First-principles data

With r2SCAN+U, we obtain for Ba2ScUO6 (space group Fm-3m) a unit cell volume of 617.2 Å³ and a number of formula units Z of 4. With DFT (PBEsol), we obtain for Ca5In (space group C2/m) a unit cell volume of 429.1 Å³, a number of atoms in the cell of 12 and a volume per atom of 35.76 Å³. Calculations on BeCdGeO4 (space group I-4) with SCAN0 yield a unit cell volume (Z = 2) of 165.5 Å³. Calculations on Rh3Fe (space group P63/mmc) with MACE-MPA-0 (machine-learned potential) yield a unit cell volume of 110.2 Å³, a number of formula units Z of 2 and a volume per atom of 13.77 Å³. Calculations on Ca3Zn3Te2O12 (space group Ia-3d) with DFT (r2SCAN) yield a unit cell volume (Z = 8) of 1989 Å³. With DFT (PBEsol), we obtain for Pb2(BO3)F (space group P3m1) a unit cell volume of 118.0 Å³ and a number of atoms in the cell of 7. With HSEsol, we obtain for In2Te3 (space group Imm2) a unit cell volume of 352.1 Å³ and a number of formula units Z of 2. With DFT (PBEsol), we obtain for Sc2InAl2N5 (space group R-3m) a unit cell volume (hexagonal axes) of 309.4 Å³ and a number of formula units Z of 3. With hybrid DFT (HSE06), we obtain for RaMo6O12 (space group I4/m) a unit cell volume (76 atoms) of 917.3 Å³. Calculations on AlB4N5 (space group R3m) with DFT (r2SCAN) yield a unit cell volume (hexagonal axes, 30 atoms) of 203.1 Å³. With DFT-LDA, we obtain for PbGe3 (space group R3m) a unit cell volume (hexagonal axes) of 306.2 Å³ and a number of atoms in the cell of 12. With DFT (r2SCAN), we obtain for K2AsBr5 (space group C2) a unit cell volume (16 atoms) of 659.5 Å³. With DFT-LDA, we obtain for TaNbC2 (space group P4/mmm) a unit cell volume of 43.74 Å³ and a number of formula units Z of 1. Calculations on Ba2Cu5Si2 (space group C2/m) with DFT (r2SCAN) yield a unit cell volume of 398.9 Å³ and a number of formula units Z of 2. Calculations on TiCrMo (space group Imma) with hybrid DFT (HSE06) yield a unit cell volume of 177.3 Å³, a number of atoms in the cell of 12 and a volume per atom of 14.77 Å³. With r2SCAN+rVV10, we obtain for CaMg4Zn2 (space group P4_2/mnm) a unit cell volume of 309.5 Å³, a number of formula units Z of 2 and a volume per atom of 22.11 Å³.